First-principles data

[PET-OMat-S (machine-learned potential)] Cr2TaNbC4 (chromium tantalum niobium carbide) in R3m, R3m order with 20% unlike pairs: energy difference ΔE with respect to the R-3m arrangement having 40% dissimilar-atom pairs = -0.750 meV per atom